{"formula": "stannic sulfide", "sg": "Pnnm, no. 58", "xc": "vdW-DF2", "lowest q = 0 optical phonon frequency ν_opt (minus sign if imaginary) [cm^-1]": -70.01}
{"formula": "CsH2N", "sg": "Cm, no. 8", "case": "biaxial ε_∥ = +2%, (100) plane", "xc": "vdW-DF2", "lowest q = 0 optical phonon frequency ν_opt (minus sign if imaginary) [cm^-1]": -41.78}
{"formula": "Zr4Si2CN", "sg": "P-3m1, no. 164", "xc": "MACE-MPA-0 (machine-learned potential)", "lowest q = 0 optical phonon frequency ν_opt (minus sign if imaginary) [cm^-1]": 85.91}
{"formula": "D019 WCo3", "case": "biaxial ε_∥ = +3%, (10-10) plane", "xc": "EAM (force field)", "lowest q = 0 optical phonon frequency ν_opt (minus sign if imaginary) [cm^-1]": 59.85}
{"formula": "ZrNbAs2", "sg": "P63mc, no. 186", "xc": "PBEsol", "lowest q = 0 optical phonon frequency ν_opt (minus sign if imaginary) [cm^-1]": 96.98}
{"formula": "TiCrMo", "sg": "Imma, no. 74", "xc": "PET-OMat-S (machine-learned potential)", "lowest q = 0 optical phonon frequency ν_opt (minus sign if imaginary) [cm^-1]": 153.8}
{"formula": "Hf3Ti2In", "sg": "Cmmm, no. 65", "case": "under 3 GPa", "xc": "PBEsol", "lowest q = 0 optical phonon frequency ν_opt (minus sign if imaginary) [cm^-1]": 101.2}
{"formula": "Pt3Cu2", "sg": "R-3m, no. 166", "case": "under 8 GPa", "xc": "r²SCAN", "lowest q = 0 optical phonon frequency ν_opt (minus sign if imaginary) [cm^-1]": 48.92}
{"formula": "SrCaCd2", "sg": "Fm-3m", "case": "on the lattice of SrCaAg2", "xc": "HSE06", "lowest q = 0 optical phonon frequency ν_opt (minus sign if imaginary) [cm^-1]": 66.44}
{"formula": "cubic perovskite CaSnO3", "sg": "Pm-3m", "xc": "r²SCAN+D3(BJ)-ATM", "lowest q = 0 optical phonon frequency ν_opt (minus sign if imaginary) [cm^-1]": -124.8, "average electronic part of the relative permittivity": 3.772, "direction-averaged n(0)": 1.942, "extraordinary minus ordinary refractive index": 0.000}
{"formula": "Hf2CrZn", "sg": "P4/mmm, no. 123", "xc": "PBEsol", "lowest q = 0 optical phonon frequency ν_opt (minus sign if imaginary) [cm^-1]": 91.09}
{"formula": "LaHf2Cd3In6", "sg": "C2/m", "case": "on the lattice of LaHf2Zn3In6", "xc": "PBEsol", "lowest q = 0 optical phonon frequency ν_opt (minus sign if imaginary) [cm^-1]": 67.11}
{"formula": "Hg5Zn2S7", "sg": "I-4m2, no. 119", "xc": "PET-OMat-S (machine-learned potential)", "lowest q = 0 optical phonon frequency ν_opt (minus sign if imaginary) [cm^-1]": 21.48, "Tr(κ_L)/3 at 300 K [W m⁻¹ K⁻¹]": 1.256, "in-plane (⊥ c) lattice thermal conductivity at 300 K [W m⁻¹ K⁻¹]": 1.483, "mean κ_lat of the monoisotopic crystal at T = 300 K [W m⁻¹ K⁻¹]": 1.265}
{"formula": "Rb2Sc2F4Br3Cl", "sg": "I4mm", "xc": "r²SCAN", "lowest q = 0 optical phonon frequency ν_opt (minus sign if imaginary) [cm^-1]": 54.41, "average electronic part of the relative permittivity": 2.756, "direction-averaged n(0)": 1.660, "extraordinary minus ordinary refractive index": 0.170}
{"formula": "Cd3Hg2Zn3S8", "sg": "P3m1, no. 156", "case": "biaxial ε_∥ = -2%, (0001) plane", "xc": "Stillinger-Weber (force field)", "lowest q = 0 optical phonon frequency ν_opt (minus sign if imaginary) [cm^-1]": 25.52}
{"formula": "Ag3CuIn2", "sg": "Pm, no. 6", "xc": "PET-OMat-S (machine-learned potential)", "lowest q = 0 optical phonon frequency ν_opt (minus sign if imaginary) [cm^-1]": 45.02}
{"formula": "PtNi2Cu2Al5", "sg": "P4mm, no. 99", "xc": "PBEsol", "lowest q = 0 optical phonon frequency ν_opt (minus sign if imaginary) [cm^-1]": 63.17}
{"formula": "MgGa2O3Se", "sg": "P1, no. 1", "xc": "r²SCAN", "lowest q = 0 optical phonon frequency ν_opt (minus sign if imaginary) [cm^-1]": 126.3, "average electronic part of the relative permittivity": 3.944, "direction-averaged n(0)": 1.986}
{"formula": "HP1-silicon(IV) sulfide", "sg": "P21/c, no. 14", "case": "uniaxially strained by +0.8% along [010]", "xc": "HSE06+D3", "lowest q = 0 optical phonon frequency ν_opt (minus sign if imaginary) [cm^-1]": 76.61}
{"formula": "Ta2Ti2CN", "sg": "P-3m1, no. 164", "xc": "PET-MAD-S 1.6 (machine-learned potential)", "lowest q = 0 optical phonon frequency ν_opt (minus sign if imaginary) [cm^-1]": 75.21}
{"formula": "Mn3CoGa4", "sg": "P4/mmm, no. 123", "xc": "MACE-MPA-0 (machine-learned potential)", "lowest q = 0 optical phonon frequency ν_opt (minus sign if imaginary) [cm^-1]": 72.63}
{"formula": "LuSc2AlN4", "sg": "R3m", "xc": "r²SCAN", "lowest q = 0 optical phonon frequency ν_opt (minus sign if imaginary) [cm^-1]": 106.6, "in-plane (⊥ c) lattice thermal conductivity at 300 K [W m⁻¹ K⁻¹]": 9.527}
{"formula": "Mn2FeNi", "sg": "Pmm2, no. 25", "xc": "PBEsol", "lowest q = 0 optical phonon frequency ν_opt (minus sign if imaginary) [cm^-1]": 148.3}
{"formula": "Al2In3P4Sb", "sg": "R3m, no. 160", "xc": "SevenNet-l3i5 (machine-learned potential)", "lowest q = 0 optical phonon frequency ν_opt (minus sign if imaginary) [cm^-1]": 32.04}